PBEsol predicts that rock-salt BaS in Fm-3m has a unit cell volume (Z = 4) of 255.1 Å³. MACE-MPA-0 (machine-learned potential) predicts that Pb3SnZr2O9 in Cmmm has a conventional cell volume of 439.2 Å³ and a number of atoms in the cell of 30. r2SCAN predicts that trigonal Cu4Ti3Nb2 in P-3m1, trigonal has a cell volume V of 134.4 Å³ and a number of formula units Z of 1. GFN1-xTB (tight binding) predicts that tetragonal Al2AsP in P-4m2, tetragonal has a unit cell volume of 85.80 Å³ and a number of formula units Z of 1. MS2 gives cubic PbRhTa in F-43m, cubic a unit cell volume (Z = 4) of 239.2 Å³. PET-OMat-S (machine-learned potential) gives cubic PdCu4Au in F-43m, cubic a cell volume V (Z = 4) of 321.7 Å³. PBE+U predicts that monoclinic NiCs2F5 in C2/m, monoclinic has a unit cell volume of 621.1 Å³ and a number of formula units Z of 4. r2SCAN predicts that hexagonal Ga2Cu3Mn3 in P-6m2, hexagonal has a unit-cell volume of 107.2 Å³, a number of formula units Z of 1 and a volume per atom of 13.40 Å³. r2SCAN predicts that Er2Rh12Ge7 in P-6 has a unit cell volume of 324.9 Å³ and a number of formula units Z of 1. PBE predicts that CoNi3B2 in Fmm2 has a unit cell volume (Z = 4) of 209.9 Å³. PBEsol+D3(BJ) gives Ba3Sr3AsP2Br3 in Cm a unit cell volume (Z = 2) of 767.4 Å³. r2SCAN predicts that tetragonal GeW2O6 in P42/mnm, tetragonal has a conventional cell volume of 189.4 Å³ and a number of formula units Z of 2. r2SCAN gives trigonal TaZrScO6 in P-31c, trigonal a volume of the unit cell of 219.8 Å³ and a number of atoms in the cell of 18. SevenNet-l3i5 (machine-learned potential) gives tetragonal SnZr2HfO8 in I-4, tetragonal a volume of the unit cell (Z = 2) of 281.9 Å³ and a volume per atom of 11.75 Å³. r2SCAN gives tetragonal Pd5IrMn2 in P4/mmm, tetragonal a conventional cell volume (8 atoms) of 117.2 Å³. PET-OMat-S (machine-learned potential) gives orthorhombic SrBa2Na3AsSb2 in Amm2, orthorhombic a unit cell volume of 601.0 Å³ and a number of atoms in the cell of 18. HISS predicts that tetragonal Pd2VLi in P4/mmm, tetragonal has a volume of the unit cell of 54.47 Å³ and a number of atoms in the cell of 4. r2SCAN gives cubic Ga2Ni21B6 in Fm-3m, cubic a cell volume of 1116 Å³ and a number of formula units Z of 4. r2SCAN predicts that orthorhombic IrRu2LaB2 in Cmmm, orthorhombic has a volume of the conventional unit cell of 163.4 Å³ and a number of formula units Z of 2. r2SCAN gives tetragonal TiLaLiO4 in I-4, tetragonal a unit-cell volume (14 atoms) of 186.2 Å³. r2SCAN predicts that AcNiGe2 in Pmmn has a volume of the conventional unit cell (16 atoms) of 333.0 Å³. r2SCAN predicts that orthorhombic NbTiO4 in Pmma, orthorhombic has a unit cell volume (12 atoms) of 218.4 Å³ and a volume per atom of 18.20 Å³. r2SCAN gives orthorhombic Hf2SrO5 in Immm, orthorhombic a cell volume V (16 atoms) of 209.0 Å³ and a volume per atom of 13.06 Å³. r2SCAN predicts that trigonal Sn2In2Mg2O9 in P-3c1, trigonal has a unit cell volume of 355.8 Å³ and a number of atoms in the cell of 30.